DFT results

r2SCAN+rVV10 run on amorphous SnO2–SiO2–In2O3 (60.1 mol% SnO2, 30.6 mol% SiO2, 9.3 mol% In2O3) (remark: a learned potential made the glass; this method failed its lab check; its conductivities tend to be low) finished: Allen-Feldman thermal conductivity at 300 K = 0.666 W/m·K, coefficient of thermal diffusivity at 300 K = 0.293 mm²/s
r2SCAN+rVV10 run on amorphous Ge2Sb2Te5 (remark: a learned potential made the glass; this method failed its lab check; its conductivities tend to be low) finished: Allen-Feldman thermal conductivity at 300 K = 0.160 W/m·K, coefficient of thermal diffusivity at 300 K = 0.132 mm²/s
r2SCAN+rVV10 run on amorphous Hf39Zr36La25 oxynitride with 40% N (remark: a learned potential made the glass; this method failed its lab check; its conductivities tend to be low) finished: Allen-Feldman thermal conductivity at 300 K = 0.775 W/m·K, coefficient of thermal diffusivity at 300 K = 0.342 mm²/s
r2SCAN+rVV10 run on amorphous Ge35As17Se48 (at.%) (remark: a learned potential made the glass; this method failed its lab check; its conductivities tend to be low) finished: Allen-Feldman thermal conductivity at 300 K = 0.181 W/m·K, coefficient of thermal diffusivity at 300 K = 0.128 mm²/s
r2SCAN+rVV10 run on amorphous Sb18Se82 (at.%) (remark: a learned potential made the glass; this method failed its lab check; its conductivities tend to be low) finished: Allen-Feldman thermal conductivity at 300 K = 0.139 W/m·K, coefficient of thermal diffusivity at 300 K = 0.108 mm²/s
r2SCAN+rVV10 run on amorphous SiO2–GeO2–ZnO–TiO2 (56 mol% SiO2, 25 mol% GeO2, 12 mol% ZnO, 7 mol% TiO2) (remark: a learned potential made the glass; this method failed its lab check; its conductivities tend to be low) finished: Allen-Feldman thermal conductivity at 300 K = 0.664 W/m·K, coefficient of thermal diffusivity at 300 K = 0.374 mm²/s
r2SCAN+rVV10 run on amorphous TiO2–BaO–Nb2O5 (45 mol% TiO2, 36.7 mol% BaO, 18.3 mol% Nb2O5) (remark: a learned potential made the glass; this method failed its lab check; its conductivities tend to be low) finished: Allen-Feldman thermal conductivity at 300 K = 0.602 W/m·K, coefficient of thermal diffusivity at 300 K = 0.290 mm²/s
r2SCAN+rVV10 run on amorphous SnO2–In2O3–Al2O3 (81 mol% SnO2, 12.5 mol% In2O3, 6.5 mol% Al2O3) (remark: a learned potential made the glass; this method failed its lab check; its conductivities tend to be low) finished: Allen-Feldman thermal conductivity at 300 K = 0.792 W/m·K, coefficient of thermal diffusivity at 300 K = 0.319 mm²/s
r2SCAN+rVV10 run on amorphous H33Si67 (mass density 2.074 g cm⁻³) (remark: a learned potential made the glass; this method failed its lab check; its conductivities tend to be low) finished: Allen-Feldman thermal conductivity at 300 K = 0.551 W/m·K, coefficient of thermal diffusivity at 300 K = 0.314 mm²/s
r2SCAN+rVV10 run on amorphous In37Mg27Sn19W17 oxide (remark: a learned potential made the glass; this method failed its lab check; its conductivities tend to be low) finished: Allen-Feldman thermal conductivity at 300 K = 0.731 W/m·K, coefficient of thermal diffusivity at 300 K = 0.296 mm²/s